Rb3NiH6 [No. 225] by HSE → average volume per atom 16.5 Å3/atom